| Crystal | Space group | Case | Theory | Remark | Lattice thermal conductivity [W/(m K)] | Isotopically pure lattice thermal conductivity [W/(m K)] | Lattice thermal conductivity in 100 nm grains [W/(m K)] | Lattice thermal diffusivity [mm²/s] | Isochoric heat capacity [MJ/(m³ K)] | Heat capacity weighted anharmonic linewidth percent of frequency |
|---|---|---|---|---|---|---|---|---|---|---|
| Ba₂Ta₁₅O₃₂ | R3̄, no. 148 | at 300 kelvin | DFT (r2SCAN) | metallic, and in good metals electrons carry most of the heat; the lattice part leaves out scattering by electrons, so may be too high | 2.3 | 2.3 | 1.7 | 0.91 | 2.51 | 1.8 |